Computed values

GaMo4Te4Se4 (F-43m)
functional: PBE
volume of the conventional unit cell: 1249 Å³
number of formula units Z: 4
volume per atom: 24.02 Å³

MgW4O12 (P1, no. 1)
functional: r2SCAN+U
volume of the conventional unit cell: 422.3 Å³
number of atoms in the cell: 34

BaMg2SbBi (P3m1, no. 156)
functional: r²SCAN
volume of the conventional unit cell: 166.7 Å³
number of formula units Z: 1

SrCaZrTiO6 (P-42c, no. 112)
functional: r2SCAN+D3(BJ)-ATM
volume of the conventional unit cell: 249.1 Å³
number of formula units Z: 2
volume per atom: 12.45 Å³

FeNi (Pmma, no. 51)
functional: EAM (force field)
volume of the conventional unit cell (Z = 2): 45.66 Å³

RaSr2Se3 (P-3m1, no. 164)
functional: r²SCAN
volume of the conventional unit cell (6 atoms): 202.7 Å³

Mg2Al2S2Se3 (P-3m1, no. 164)
functional: PET-OMat-S+D3(BJ) (machine-learned potential)
volume of the conventional unit cell (Z = 1): 195.6 Å³

CsAg4InSnAs4Se12 (I-4, no. 82)
functional: r2SCAN+rVV10
volume of the conventional unit cell (Z = 2): 1291 Å³